First-principles data

We ran PET-OMAD-S (machine-learned potential) on Ga2Al5N4Bi3 (No. 160) and found that its mean atomic volume is 17.2 Å³ per atom.

We ran r2SCAN+rVV10 on LaRhBi2 (No. 139) and found that its magnitude of ms(Rh) with SOC is 0.47 μ_B and its net spin magnetic moment including spin–orbit interaction is 0.53 μB per formula unit.